First-principles data

r²SCAN+rVV10 run on bilayer MgPSe3 finished: normal stiffness = 43.1 GPa/nm, interlayer shear force constant per unit area = 13.2 GPa/nm, interlayer distance between facing atomic planes = 3.336 Å
r²SCAN+rVV10 run on Bi2Se2S in bilayer form finished: normal stiffness = 39.8 GPa/nm, interlayer shear force constant per unit area = 16.6 GPa/nm, interlayer distance between facing atomic planes = 2.857 Å